Computed values

Calculations on Ca3SnBr8 in R-3m with r2SCAN+rVV10 shifted to the HSE06 gap yield an ordinary refractive index at 589 nm of 2.02 and a c-axis refractive index at 589 nm of 1.97.

With r2SCAN+rVV10 shifted to the HSE06 gap, we obtain for Y₂ZnTe₄ in Pnma an a-axis refractive index at 589 nm of 3.24, a refractive index nb at 589 nm of 3.29 and a c-axis refractive index at 589 nm of 3.25.

With r2SCAN shifted to the HSE06 gap, we obtain for Ca₃V₂O₈ (calcium orthovanadate) in R-3m an ordinary refractive index at 589 nm of 2.03 and a c-axis refractive index at 589 nm of 2.06. Experimentally, Ca3V2O8 (II, trigonal, R3c) has a refractive index of 1.894 (at 579.07 nm, in the basal plane, 295 K) and a refractive index of 1.8084 (at 2720 nm, along c, 295 K).

Calculations on C₉H₁₀N₃O₉Sm in P-1 with r2SCAN+rVV10 shifted to the HSE06 gap yield a refractive index at 589 nm in a direction 47° from the a axis of 1.54, a principal refractive index at 589 nm (axis inclined 14° to c) of 1.83 and a refractive index at 589 nm in a direction 55° from the a axis of 1.94.

With r2SCAN+rVV10 shifted to the HSE06 gap, we obtain for RbCuHfSe₃ in P2₁/m a refractive index at 589 nm in a direction 27° from the a axis of 2.59, a principal refractive index at 589 nm (axis inclined 50° to c) of 3.08 and a refractive index nb at 589 nm of 3.16.

Calculations on Zn₃Fe₉(PO₄)₈ in P-1 with r2SCAN+U shifted to the HSE06 gap yield a refractive index at 589 nm in a direction 41° from the a axis of 1.73, an index of refraction at 4° to the b-axis for a wavelength of 589 nm of 1.77 and a principal refractive index at 589 nm (axis inclined 40° to c) of 1.77.

Calculations on ordered Sr₀.₅Ca₀.₅MnO₃ in I-42m with r2SCAN+U shifted to the HSE06 gap yield an ordinary refractive index at 589 nm of 3.02 and a c-axis refractive index at 589 nm of 2.96.

Calculations on Sr₃Te₂O₉ in P6₃/mmc with r2SCAN shifted to the HSE06 gap yield an ordinary refractive index at 589 nm of 1.89 and a c-axis refractive index at 589 nm of 1.87.